First-principles data

[r2SCAN] Mg₀.₂₅Cu₀.₇₅WO₄ [P2/c, #13], random alloy (remark: The cell didn't keep the structure that is given, since it was strained by 6%, so its values are those of a distorted form): mean lengths of the given structures bonds (Mg–O) = 2.11 Å, mean lengths of the given structures bonds (Cu–O) = 2.10 Å